DFT results

compound  method  barrier strain magnitude [%]
cation-first GaP/Si7Ge interface with Si7Ge under +1% strain  PBEsol  1.49
GaIn3P4/Si with a cation-terminated interface at +0% strain  PBEsol  5.79
cation-first MgCdSe2/Ga3InAs4 interface with Ga3InAs4 under +0.8% strain  PBEsol  3.27